LaAg6In6 in Immm; DFT (r2SCAN); unit cell volume (26 atoms) 553.3 Å³
TaAg2 in Cmcm; SevenNet-0 (machine-learned potential); unit cell volume 215.4 Å³; number of formula units Z 4